First-principles data

Task: estimate the r2SCAN+rVV10 result for AlN.
Answer: calculated least direct gap 4.87 eV
Experimentally, it has a band gap of 6.2 eV (2H, direct).

Task: estimate the DFT (r2SCAN) result for hexagonal Li3Zn2Sn4 (space group P6_3/mmc, #194).
Answer: reflectance (450 nm) 52 %, reflectance (550 nm) 52 %, reflectance (633 nm) 44 % and reflectance (650 nm) 43 %

Task: estimate the DFT (r2SCAN) result for the (010) surface of Cu2ZnSnSe2S2 (space group Fmm2) (ending in ZnSnS2 over Se and, on the other side, ending in Se over 2 Cu).
Answer: mean surface energy 0.47 J/m² and mean tensile surface stress averaged over directions 0.8 N/m

Q: What does DFT (r2SCAN) give for hexagonal CoTe (space group P6_3/mmc, #194)?
A: The elastic constant (C11) is 139 GPa, the elastic constant (C12) is 47.2 GPa, the elastic constant (C13) is 52.4 GPa, the elastic constant (C33) is 150 GPa and the elastic constant (C44) is 43.3 GPa.

Task: estimate the DFT (r2SCAN) result for Ag4AuF (space group P4/mmm).
Answer: calculated band gap with spin-orbit coupling 0.00 eV

Q: What does SCAN give for Pb2H2O2ClBr (space group P3m1)?
A: The mean electron effective mass is 0.54 electron masses.

Task: estimate the DFT (r2SCAN) result for monoclinic V2Pd4Cu3 (space group C2/m, #12).
Answer: nearest neighbours (Pd–Cu) 2.61 Å and nearest neighbours (V–Pd) 2.63 Å

Task: estimate the r2SCAN+rVV10 result for monoclinic KNaAgCl3 (space group P2_1/m, #11).
Answer: electron density of states mass 0.63 m_e, effective density of conduction states at 300 K 1.3e+19 per cm³, distance to the next conduction band 2.28 eV, hole mass 3.7 m_e, hole density of states mass 6.0 m_e and effective density of valence states at 300 K 3.7e+20 per cm³